Task: estimate the DFT (r2SCAN) result for Al4NiFe3 (P4/mmm, #123).
Answer: field gradient Vzz (Ni) 1.88 ×10²¹ V/m², field gradient's asymmetry (Ni) 0.00, quadrupole coupling size (Ni) 7.38 MHz and highest NQR line (Ni) 3.69 MHz

Q: What does DFT (r2SCAN) give for InTi3C (Cmcm, #63)?
A: The field gradient Vzz (In) is 17.6 ×10²¹ V/m², the field gradient's asymmetry (In) is 0.45, the quadrupole coupling size (In) is 329 MHz, the highest NQR line (In) is 53.9 MHz, the field gradient Vzz (C) is 0.56 ×10²¹ V/m² and the field gradient's asymmetry (C) is 0.26.

Q: What does DFT (r2SCAN) give for Sc5CSe2 (Pbam, #55)?
A: The field gradient Vzz (C) is 0.40 ×10²¹ V/m², the field gradient's asymmetry (C) is 0.14, the field gradient Vzz (Se) is -7.43 ×10²¹ V/m² and the field gradient's asymmetry (Se) is 0.71.

Q: What does DFT (r2SCAN) give for Ba3Zn6Si4TeO20 (C2/m)?
A: The field gradient Vzz (Si) is 2.96 ×10²¹ V/m², the field gradient's asymmetry (Si) is 0.05, the field gradient Vzz (Te) is -10.2 ×10²¹ V/m² and the field gradient's asymmetry (Te) is 0.01.